PET-MAD-S 1.6 (machine-learned potential) gives monoclinic Mg3Hg3Se2S4 [Cm] a lowest optical-branch frequency at the BZ center (negative for an imaginary mode) of 26.19 cm⁻¹.

r²SCAN gives tetragonal MgAu2SnTe4 [I-4] a lowest optical-branch frequency at the BZ center (negative for an imaginary mode) of 13.82 cm⁻¹.

PET-OMAD-S+D3(BJ) (machine-learned potential) gives InS [R-3m] (-3% biaxial strain in the (0001) plane) a lowest optical-branch frequency at the BZ center (negative for an imaginary mode) of 52.27 cm⁻¹.

PET-OMAD-S (machine-learned potential) gives trigonal Ga3PBi2 [P3m1] a lowest optical-branch frequency at the BZ center (negative for an imaginary mode) of 26.20 cm⁻¹.